* Fe₂Co in P3̄m1: HSE12s total magnetic moment per formula unit 7.92 μB
* Fe₃CoPdNi in P4mm: r2SCAN (remark: another spin order may be lower) total magnetic moment per formula unit 11.82 μB
* Mn₃WO₆ in R3̄: r²SCAN+rVV10 total magnetic moment per formula unit 0.00 μB
* SmScP₂ in R3̄m: PBEsol+SOC (remark: other calculations of this phase find no net moment) total magnetic moment per formula unit 5.12 μB
* ScNiGeSi in Cmcm: r2SCAN total magnetic moment per formula unit 0.00 μB
* ThCuPO in P4/nmm: r2SCAN total magnetic moment per formula unit 0.00 μB
* Tl2PbZrSe4 in C2/c: r²SCAN+rVV10 total magnetic moment per formula unit 0.00 μB
* CsSbS₂ in P2₁/c: r²SCAN+rVV10 total magnetic moment per formula unit 0.00 μB
* HfFeSi₂ in Immm: r2SCAN (remark: the magnetic order is undecided) total magnetic moment per formula unit 0.00 μB
* Ba₃ScZr₂O₉ in P3̄m1: r2SCAN total magnetic moment per formula unit 1.00 μB
* AlSbO₄·H₂O in P1̄: r2SCAN total magnetic moment per formula unit 0.00 μB
* NdZn₂Si₂ in I4/mmm: PBEsol (remark: other calculations of this phase find no net moment) total magnetic moment per formula unit 3.57 μB
* NaLiC2O4 in P1: HSE06 total magnetic moment per formula unit 0.00 μB
* Mn₃Pd₁₂Ga in P4/mmm: r2SCAN (remark: the magnetic order is undecided) total magnetic moment per formula unit 14.82 μB
* Au₂HgTl₂Bi in Fmm2: r2SCAN total magnetic moment per formula unit 0.00 μB
* Ag₃ClF₅ in C2/m: r2SCAN total magnetic moment per formula unit 0.01 μB
* MgGeN2 in I-42d: r²SCAN+rVV10 total magnetic moment per formula unit 0.00 μB
* KBa₄Zn₂Al₃Sb in P6̄m2: r2SCAN total magnetic moment per formula unit 0.00 μB
* CoFe₄GaO₈ in P2₁: r²SCAN+U total magnetic moment per formula unit 12.00 μB
* NaNdTi₂O₆ in Pmn2₁: HSE06+D3 (remark: 4f moments left out) total magnetic moment per formula unit 0.00 μB
* Al4V2O9 in P-3c1: r²SCAN+U total magnetic moment per formula unit 0.00 μB
* SrLaMnFeO6 in R3: r²SCAN+U total magnetic moment per formula unit 8.0 μB
* Ca₂PtRhO₆ in C2/m: r2SCAN total magnetic moment per formula unit 0.00 μB
* perovskite KCoF3 in Pm-3m: r2SCAN total magnetic moment per formula unit 0.00 μB